* SrNb8O14 (Pbam): AMSET without the carriers' screening of phonons (r2SCAN's bands fitted to HSE06's, with spin-orbit coupling) μh (AMSET, 600 K) 1 cm²/(V s), AMSET power factor S²σ at optimal hole doping at 600 K 2.4 μW/(cm K²), thermoelectric power from AMSET for 10¹⁹ holes/cm³ at 600 K 568 μV/K, peak p-type ZT at 600 K with an assumed lattice thermal conductivity 0.14, AMSET-calculated p-type mobility at 600 K along the axis with the second-highest mobility 0.0 cm²/(V s), Fröhlich scattering rate for holes in the pristine material at 600 K 353.1 per ps